Simulation summary

cubic SrRuO<sub>3</sub> / vdW-DF-C09 / unit-cell volume (5 atoms): 60.35 Å³
Sn<sub>3</sub>TiS<sub>4</sub>Se<sub>4</sub> (P3m1) / PBE+D3(BJ) / unit-cell volume (Z = 1): 276.4 Å³
α-ZrNI (Pmmn) / rev-vdW-DF2 / unit-cell volume (Z = 2): 145.7 Å³
tin lead arsenide (Sn<sub>5</sub>PbAs<sub>6</sub>) (Cm) / r²SCAN+rVV10 / unit-cell volume: 673.4 Å³ / number of formula units Z: 2
scandium aluminum niobium oxide (ScAlNb<sub>2</sub>O<sub>8</sub>) (C222) / r²SCAN / unit-cell volume (Z = 2): 295.2 Å³ / volume per atom: 12.30 Å³
YMn2H (C2/m) / r²SCAN / unit-cell volume (16 atoms): 252.3 Å³ / volume per atom: 15.77 Å³
defect chalcopyrite MnGa<sub>2</sub>Se<sub>4</sub> / r²SCAN / unit-cell volume (14 atoms): 352.5 Å³ / volume per atom: 25.18 Å³
X2-Y2SiO5 (C2/c) / r²SCANh / unit-cell volume (64 atoms): 853.8 Å³
scandium niobium carbide (Sc<sub>3</sub>Nb<sub>3</sub>C<sub>5</sub>) (Cm) / r²SCAN / unit-cell volume (22 atoms): 285.3 Å³ / volume per atom: 12.97 Å³
Y6Ir2O (P21/c) / r²SCAN / unit-cell volume (Z = 2): 424.6 Å³ / volume per atom: 23.59 Å³
La-Sc-Al compound LaSc<sub>5</sub>Al<sub>3</sub> (P6<sub>3</sub>/mcm) / r²SCAN / unit-cell volume: 408.1 Å³ / number of formula units Z: 2 / volume per atom: 22.67 Å³
potassium gallium oxide (KGaO<sub>2</sub>) (Pna2<sub>1</sub>) / r²SCAN / unit-cell volume (Z = 4): 244.8 Å³
cubic antiperovskite Ca<sub>3</sub>GeO / SOGGA / unit-cell volume (5 atoms): 101.9 Å³ / volume per atom: 20.38 Å³
CsInZrF6 (C2) / GGA-PBEsol / unit-cell volume (Z = 2): 423.5 Å³
Hf6Ge4Si4SbTe (Pmm2) / r²SCAN / unit-cell volume: 294.9 Å³ / number of formula units Z: 1
magnesium palladium hydride (MgPd<sub>3</sub>H) (Pm-3m) / r²SCAN / unit-cell volume (Z = 1): 63.50 Å³ / volume per atom: 12.70 Å³
SiF<sub>4</sub> (I-42m) / rev-vdW-DF2 / unit-cell volume (10 atoms): 149.4 Å³
fcc Pd / WC / unit-cell volume: 58.31 Å³ / number of atoms in the cell: 4
magnesium platinum silicide (MgPtSi) (P-62m) / r²SCAN / unit-cell volume: 142.9 Å³ / number of atoms in the cell: 9 / volume per atom: 15.88 Å³
Cu2SbTe (P-6m2) / mBEEF / unit-cell volume (Z = 1): 77.01 Å³
Co-Pt-Ni compound CoPt<sub>3</sub>Ni<sub>3</sub> (R3m) / PET-OMat-S (machine-learned potential) / unit-cell volume (hexagonal axes): 277.3 Å³ / number of formula units Z: 3
Ba-Cu-Ga compound BaCu<sub>6</sub>Ga<sub>6</sub> (P4/mbm) / r²SCAN / unit-cell volume: 835.1 Å³ / number of formula units Z: 4
monoclinic GaAlO<sub>3</sub> / GGA-PBE / unit-cell volume: 204.1 Å³ / number of atoms in the cell: 20 / volume per atom: 10.20 Å³
ordered AlAs<sub>0.5</sub>Sb<sub>0.5</sub> (P3m1) / GGA-PBE / unit-cell volume: 107.2 Å³ / number of atoms in the cell: 4 / volume per atom: 26.80 Å³
SiGe<sub>5</sub> (Imm2) / rSCAN / unit-cell volume: 269.4 Å³ / number of atoms in the cell: 12
In2Ga2AlSbAs4 (Cm) / GGA-PBE / unit-cell volume (20 atoms): 542.8 Å³
Rb3KOs2O8 (P-3m1) / r²SCAN / unit-cell volume: 276.2 Å³ / number of formula units Z: 1
Cu8Ge (I4/mmm) / HSE / unit-cell volume: 221.6 Å³ / number of atoms in the cell: 18
Cd-La-Y-Al compound CdLaYAl (F-43m) / LDA / unit-cell volume: 403.9 Å³ / number of formula units Z: 4 / volume per atom: 25.24 Å³
yttrium platinum germanide (YPt<sub>2</sub>Ge) (Cmcm) / r²SCAN / unit-cell volume: 288.3 Å³ / number of formula units Z: 4
C7H3N2O6Rb (C2/c) / r²SCAN+rVV10 / unit-cell volume (Z = 4): 909.0 Å³
La2ScSbTe6 (Cm) / rVV10 / unit-cell volume (Z = 2): 730.6 Å³ / volume per atom: 36.53 Å³